Calculated properties

Calculations on scheelite-type TcAgO4 in I4_1/a, no. 88 with r2SCAN yield a theoretical VBM–CBM gap of 1.73 eV. Calculations on thortveitite-type Mn2P2O7 with HSE06+D3 (remark: D3 may have made this false) yield a theoretical VBM–CBM gap of 5.38 eV. With HSE06, we obtain for a random mixed crystal of CaxLa1−xVO3 (x = 0.125) in Pnma, no. 62 a theoretical VBM–CBM gap of 1.64 eV. With HISS, we obtain for NbMo4Pt2Rh in P-4m2 a theoretical VBM–CBM gap of 0.00 eV. Calculations on Rb3CaV2O8 in C2/m with HSE06 yield a theoretical VBM–CBM gap of 2.30 eV. With HSE06, we obtain for In2SmKBr6 in R3, no. 146 (remark: 4f levels left out) a theoretical VBM–CBM gap of 4.02 eV. With rVV10, we obtain for Sn2VTa in I4mm, no. 107 a theoretical VBM–CBM gap of 0.00 eV. Calculations on ZnAl5 in P-6m2, no. 187 with HSE06 yield a theoretical VBM–CBM gap of 0.00 eV.